{"formula": "PbNa2Br4", "sg": "Fd-3m", "xc": "r2SCAN+rVV10", "share of Pb s in the valence edge [%]": 16}